Computed values

| formula | space group | method | static dielectric constant |
|---|---|---|---|
| monoclinic Ag$_{2}$S$_{3}$Si | P2$_{1}$/c | r²SCAN | 10 |